Simulation summary

crystal, method, "lattice thermal conductivity along the most conductive direction at 300 K (BTE, r2SCAN) [W m-1 K-1]"
NaCl-type magnesium selenide, r2SCAN+rVV10, 12.14